First-principles data

## Sc$_{2}$HfNiCu$_{2}$Al$_{3}$ [Ima2]
DFT (r2SCAN) results
cell volume (36 atoms): 579.8 Å³
volume per atom: 16.10 Å³

## Ba$_{4}$Zn$_{6}$TlGaSn$_{8}$ [I-42m]
SOGGA11 results
cell volume (40 atoms): 1136 Å³

## V$_{8}$Mn$_{2}$Fe [C2/m]
DFT (r2SCAN) results
cell volume: 274.3 Å³
number of atoms in the cell: 22

## glaserite-type K3NaSe2O8 [P-3m1]
DFT (PBEsol) results
cell volume: 222.7 Å³
number of formula units Z: 1
volume per atom: 15.90 Å³

## Mg$_{2}$CdTe$_{3}$ [P4$_{2}$/mmc]
DFT (r2SCAN) results
cell volume (12 atoms): 511.3 Å³
volume per atom: 42.61 Å³

## MoPI [P-6m2]
rev-vdW-DF2 results
cell volume (6 atoms): 124.1 Å³

## CsHfTaO$_{5}$ [C2/m]
DFT (PBEsol) results
cell volume: 525.8 Å³
number of formula units Z: 4
volume per atom: 16.43 Å³

## Zr$_{5}$InSn$_{3}$ [P6$_{3}$/mcm]
DFT (r2SCAN) results
cell volume: 399.6 Å³
number of atoms in the cell: 18

## LiScRuTe [F-43m]
DFT (r2SCAN) results
cell volume (16 atoms): 260.5 Å³
volume per atom: 16.28 Å³

## Ag2S [Cmcm]
MACE-MPA-0 (machine-learned potential) results
remark: doubtful: it relaxed to a cell whose proportions differ from the given one's by over 8%
cell volume (12 atoms): 276.3 Å³
volume per atom: 23.03 Å³

## Mg$_{3}$RhAg$_{2}$ [P4/mmm]
PET-MAD-S 1.6 (machine-learned potential) results
cell volume: 100.3 Å³
number of atoms in the cell: 6

## CaYCuGa [F-43m]
r2SCAN+rVV10 results
cell volume: 353.6 Å³
number of formula units Z: 4

## palmierite-type Sr$_{3}$V$_{2}$O$_{8}$
DFT (r2SCAN) results
cell volume (hexagonal axes, Z = 3): 548.0 Å³
volume per atom: 14.05 Å³

## rock-salt TiC [Fm-3m]
DFT (PBE) results
cell volume: 81.52 Å³
number of atoms in the cell: 8

## Ti$_{5}$NbCo$_{6}$ [Immm]
BLYP results
cell volume (Z = 2): 327.4 Å³

## HfZrC [Pmn2$_{1}$]
BEEF-vdW results
cell volume (Z = 2): 100.9 Å³

## Cu$_{4}$NiGe$_{2}$S$_{7}$ [C2]
DFT (r2SCAN) results
cell volume (Z = 2): 504.6 Å³
volume per atom: 18.02 Å³

## Y$_{5}$In$_{3}$ [P6$_{3}$/mcm]
DFT (PBE) results
cell volume (16 atoms): 470.9 Å³

## AlB$_{4}$N$_{5}$ [I-4]
DFT (r2SCAN) results
cell volume (Z = 2): 134.0 Å³

## PbH$_{4}$ [C2/c]
r2SCAN+rVV10 results
cell volume (Z = 4): 294.2 Å³

## Hg$_{2}$SSe [Cc]
Stillinger-Weber (force field) results
cell volume: 850.5 Å³
number of formula units Z: 8

## CsNdTe$_{2}$ [R-3m]
DFT (PBEsol) results
cell volume (hexagonal axes, 12 atoms): 480.7 Å³
volume per atom: 40.05 Å³

## Ge4Se3S [Pmn21]
DFT (r2SCAN) results
cell volume: 368.5 Å³
number of formula units Z: 2

## Nd$_{3}$NTe$_{3}$ [Pnma]
hybrid DFT (HSE06) results
cell volume (Z = 4): 843.4 Å³

## BePtS$_{2}$ [P4$_{2}$/mmc]
DFT (r2SCAN) results
cell volume: 132.4 Å³
number of formula units Z: 2

## Cr4RuIr4 [Imm2]
MACE-MPA-0 (machine-learned potential) results
cell volume (18 atoms): 241.0 Å³

## CsNdIr$_{4}$Si$_{4}$ [P4/nmm]
DFT (r2SCAN) results
cell volume (20 atoms): 414.6 Å³
volume per atom: 20.73 Å³

## V [Im-3m]
WC results
cell volume: 26.21 Å³
number of atoms in the cell: 2

## Co$_{3}$RhFe$_{2}$Ga$_{2}$ [Fmmm]
r2SCAN+rVV10 results
cell volume: 384.1 Å³
number of formula units Z: 4
volume per atom: 12.00 Å³

## PbAl$_{2}$SnO$_{6}$ [I-42m]
SevenNet-l3i5 (machine-learned potential) results
cell volume (Z = 2): 215.8 Å³

## Y$_{3}$Ru$_{2}$Au [P4/mmm]
HSEsol results
cell volume: 119.9 Å³
number of atoms in the cell: 6

## NaTaMoO$_{6}$ [R3]
DFT (r2SCAN) results
cell volume (hexagonal axes, 27 atoms): 342.1 Å³
volume per atom: 12.67 Å³